First-principles data

Task: estimate the PET-OMat-S (machine-learned potential) result for SnGe3 (Pmn21).
Answer: unit cell volume 215.5 Å³, number of formula units Z 2 and volume per atom 26.94 Å³

Q: What does DFT (r2SCAN) give for BaSrAl2Ga2O8 (P-3)?
A: The unit cell volume is 196.7 Å³ and the number of atoms in the cell is 14.

Task: estimate the TM result for intermetallic NiCuIn4 (P4/mmm, no. 123).
Answer: unit cell volume 117.5 Å³ and number of atoms in the cell 6

Q: What does DFT (r2SCAN) give for K2O (potassium oxide) (Pnma, no. 62)?
A: The unit cell volume is 238.0 Å³ and the number of atoms in the cell is 12.

Q: What does DFT (r2SCAN) give for LaTa2O6 (Pmma)?
A: The unit cell volume is 249.7 Å³, the number of formula units Z is 2 and the volume per atom is 13.87 Å³.

Q: What does r2SCAN+U+rVV10 give for NaW2O2Br6 (Imm2, no. 44)?
A: The unit cell volume (Z = 2) is 533.7 Å³ and the volume per atom is 24.26 Å³.

Q: What does DFT (LDA) give for MgCd2Se2Te (Imm2, no. 44)?
A: The unit cell volume is 346.8 Å³ and the number of atoms in the cell is 12.

Task: estimate the PET-OMat-S (machine-learned potential) result for InGa3AlP5 (indium gallium aluminum phosphide) (Imm2, no. 44).
Answer: unit cell volume 438.2 Å³ and number of atoms in the cell 20